AM05 predicts that PdRh3 in P-6m2 has a volume of the unit cell (Z = 1) of 54.90 Å³ and a volume per atom of 13.72 Å³.
r2SCAN+rVV10 gives RbPmSe2 in R-3m a volume of the unit cell (hexagonal axes, 12 atoms) of 380.8 Å³.
r2SCAN+rVV10 predicts that RbInSiO4 in Pna21 has a volume of the unit cell of 462.3 Å³ and a number of formula units Z of 4.
PBE gives sodium niobium oxide in R3c a volume of the unit cell (hexagonal axes, Z = 6) of 370.8 Å³.
r2SCAN+U+rVV10 predicts that Sr3Fe3O8 in Cm has a volume of the unit cell (28 atoms) of 349.7 Å³.
r2SCAN predicts that Sn in Ia-3 has a volume of the unit cell of 514.6 Å³ and a number of atoms in the cell of 16.
r2SCAN gives InGe3N3 in P2_1/m a volume of the unit cell (56 atoms) of 864.6 Å³.
PET-OMat-S (machine-learned potential) predicts that KMgAgSe2 in P2/c has a volume of the unit cell (Z = 2) of 290.8 Å³.
LDA gives C15 ZrCr2 in Fd-3m a volume of the unit cell of 340.3 Å³ and a number of formula units Z of 8.
r2SCAN gives Sc2IrCu in Immm a volume of the unit cell (8 atoms) of 133.8 Å³ and a volume per atom of 16.72 Å³.
MACE-MPA-0 (machine-learned potential) predicts that LiYSeTe in P3m1 has a volume of the unit cell (Z = 1) of 105.7 Å³.
LDA gives Sn4Hf3GeN8 in Pm a volume of the unit cell (16 atoms) of 247.6 Å³.
PBEsol predicts that PtCuIn in F-43m has a volume of the unit cell of 207.5 Å³ and a number of formula units Z of 4.
r2SCAN+rVV10 gives Pd3Sn2Sb in Cmcm a volume of the unit cell of 479.3 Å³ and a number of atoms in the cell of 24.
r2SCAN+rVV10 predicts that In5BN6 in R3 has a volume of the unit cell (hexagonal axes) of 480.6 Å³ and a number of formula units Z of 3.
HSE06 predicts that LiMgAlH6 in P321 has a volume of the unit cell of 237.3 Å³ and a number of formula units Z of 3.
r2SCAN+rVV10 predicts that CoNi2Al2 in I4/mmm has a volume of the unit cell (Z = 2) of 111.8 Å³.
WC predicts that InScZnO4 in R3m has a volume of the unit cell (hexagonal axes) of 265.3 Å³, a number of formula units Z of 3 and a volume per atom of 12.64 Å³.
r2SCAN+U gives NaCoTaO4 in P1 a volume of the unit cell (Z = 3) of 240.4 Å³.
MACE-MPA-0 (machine-learned potential) gives Mg3Si2GeN6 in P31m a volume of the unit cell (Z = 1) of 138.3 Å³.
r2SCAN+rVV10 predicts that La6RuTe5 in C2/m has a volume of the unit cell of 800.4 Å³ and a number of formula units Z of 2.
r2SCAN+rVV10 predicts that Ca3Al2O6 in R-3m has a volume of the unit cell (hexagonal axes, 99 atoms) of 1350 Å³.
PBEsol predicts that Cr6O in P-31m has a volume of the unit cell (Z = 1) of 74.15 Å³ and a volume per atom of 10.59 Å³.
HSE06 gives cubic Laves phase LaAl2 in Fd-3m a volume of the unit cell (Z = 8) of 540.8 Å³ and a volume per atom of 22.53 Å³.
revTPSS gives Pb4V2O4(Se2O5)(SeO3)4 in Fdd2 a volume of the unit cell (Z = 8) of 4103 Å³.
optB88-vdW predicts that Na3MoO4Cl in P4/nmm has a volume of the unit cell (Z = 2) of 297.9 Å³.
r2SCAN gives Y5Si2O12 in C2/m a volume of the unit cell (38 atoms) of 461.5 Å³.
r2SCAN predicts that CeFeGe3 in I4mm has a volume of the unit cell (Z = 2) of 185.6 Å³.
SevenNet-0 (machine-learned potential) gives FePdSn4 in I422 a volume of the unit cell (Z = 2) of 247.5 Å³.
rigid-ion Morse (force field) predicts that kyanite (Al2SiO5) in P-1 has a volume of the unit cell of 290.8 Å³, a number of atoms in the cell of 32 and a volume per atom of 9.087 Å³.
PET-OMat-S (machine-learned potential) predicts that TiCrSe2 in P-3m1 has a volume of the unit cell of 71.77 Å³, a number of atoms in the cell of 4 and a volume per atom of 17.94 Å³.
vdW-DF2 gives SnPtTe4 in C2/m a volume of the unit cell (Z = 2) of 413.2 Å³.